Computed values

When a tellurium self-interstitial (Te<sub>i</sub>) in Na<sub>14</sub>Mg<sub>2</sub>Te<sub>9</sub> in #147 is calculated with HSE, the transition level above valence band (+2/0) is 0.61 eV, the transition level below conduction band (+2/0) is 2.42 eV, the transition level above valence band (0/-1) is 2.21 eV, the transition level below conduction band (0/-1) is 0.82 eV, the transition level above valence band (-1/-2) is 2.41 eV and the transition level below conduction band (-1/-2) is 0.61 eV. When the cadmium-silicon pair (Cd<sub>In</sub>–Si<sub>In</sub>) in zinc-blende InP is calculated with HSE (remark: shallow levels aren't counted), the only stable charge is 0 e.